Calculations on Bi2TiAlO6 in P4/mmm with DFT (PBE) yield a unit cell volume (10 atoms) of 117.8 Å³ and a volume per atom of 11.78 Å³. With HSE06 hybrid DFT, we obtain for CdHg3STe3 in No. 38 a unit cell volume of 524.5 Å³, a number of formula units Z of 2 and a volume per atom of 32.78 Å³. Calculations on Ir7Sc in No. 225 with r2SCAN meta-GGA yield a unit cell volume (Z = 4) of 465.3 Å³. Calculations on Ag3Cu2Ir2 in No. 12 with DFT (PBEsol) yield a unit cell volume (14 atoms) of 202.6 Å³ and a volume per atom of 14.47 Å³. With PET-MAD-S 1.6 (machine-learned potential), we obtain for CMoW in No. 119 a unit cell volume (12 atoms) of 149.1 Å³. With DFT (PBEsol), we obtain for Fe2Ru5Si in Pbam (remark: not the ground state) a unit cell volume of 201.1 Å³, a number of formula units Z of 2 and a volume per atom of 12.57 Å³. Calculations on Ba3MoS6 in No. 60 with r2SCAN meta-GGA yield a unit cell volume (Z = 4) of 1185 Å³. With PET-OMat-S (machine-learned potential), we obtain for Ge6SSe5 in No. 12 a unit cell volume (Z = 2) of 536.0 Å³ and a volume per atom of 22.33 Å³. With r2SCAN meta-GGA, we obtain for GdBiTe3 in R3m a unit cell volume (hexagonal axes) of 542.2 Å³, a number of atoms in the cell of 15 and a volume per atom of 36.15 Å³. Calculations on BaH6MgSr in No. 156 with DFT-LDA yield a unit cell volume of 110.5 Å³, a number of atoms in the cell of 9 and a volume per atom of 12.28 Å³. Calculations on PbSiAsO6 in P312 with r2SCAN+rVV10 yield a unit cell volume of 200.2 Å³, a number of formula units Z of 2 and a volume per atom of 11.12 Å³. Calculations on Fe2Nb2Y in No. 139 with r2SCAN meta-GGA yield a unit cell volume of 180.9 Å³ and a number of formula units Z of 2. Calculations on Cr3Se8Ta in No. 194 with r2SCAN meta-GGA yield a unit cell volume (24 atoms) of 533.0 Å³. With PET-OMat-S (machine-learned potential), we obtain for Ni2Ru5Si4 in No. 156 a unit cell volume of 146.1 Å³ and a number of formula units Z of 1. With PET-OMat-S (machine-learned potential), we obtain for Al9CuRh2 in No. 164 a unit cell volume of 176.3 Å³ and a number of atoms in the cell of 12. With GAM, we obtain for CdZn4SSe4 in R3m a unit cell volume (hexagonal axes, 30 atoms) of 757.7 Å³.